## Ga3AlBP5 (No. 160)
DFT-LDA results
unit cell volume (hexagonal axes): 543.2 Å³
number of formula units Z: 3
volume per atom: 18.11 Å³

## YAlSe2Cl2 (No. 13)
DFT (r2SCAN) results
conventional cell volume (Z = 2): 359.4 Å³

## Rb5RhSeO2 (No. 123)
DFT (r2SCAN) results
volume of the conventional unit cell: 291.4 Å³
number of formula units Z: 1

## CaSn2Sb (No. 123)
DFT (r2SCAN) results
cell volume V: 108.2 Å³
number of formula units Z: 1